Simulation summary

Within r2SCAN, CsIn₃GaAs₂ (space group Imm2, no. 44) is found to have a magnetic moment of 0.00 μB/formula unit.